NASICON-type NaO12P3Sn2 in R-3c, No. 167, nitrogen replacing oxygen (NO), site 36f at 0.02 0.21 0.19, in the growth that favours it most
functional: r2SCAN with HSE06 band edges
defect formation energy with E_F halfway between the VBM and CBM: 2.78 eV

P2Se3 in P21/c
functional: r2SCAN+rVV10 shifted to the HSE06 gap
calculated offset of the absorption onset above the band gap: 0.18 eV
direct absorption edge (α = 10 μm⁻¹): 2.80 eV
direct contribution to the absorption coefficient at 589 nm: 0.00 per μm
ideal PCE at 0.5 μm absorber thickness (direct transitions only): 8.9 %

CrKP2S2Se5 in C2, No. 5
functional: r2SCAN+rVV10
E above hull: 8 meV/atom
cohesive energy: 3.42 eV per atom
density: 3.52 g/cm³

Mg5Sr in P6/mmm, No. 191
functional: LDA+U
DOS within ~0.2 eV of E_F: 0.559 states/eV per atom